crystalline PtRh on amorphous ZrO2 with 7 O/nm² between them by r2SCAN (remark: a learned potential made the glass; this method failed its lab check) -> effective work function 6.420 eV
interface between crystalline rhodium and a-HfSiO4, with 4.5 O/nm² at the interface by r2SCAN (remark: a learned potential made the glass; this method failed its lab check) -> effective work function 5.763 eV
interface between crystalline MoVN2 and a-HfSiO4 by r2SCAN (remark: a learned potential made the glass; this method failed its lab check) -> effective work function 4.298 eV
interface between crystalline Mo3Ag and a-HfO2, with 7 O/nm² at the interface by r2SCAN (remark: a learned potential made the glass; this method failed its lab check) -> effective work function 4.661 eV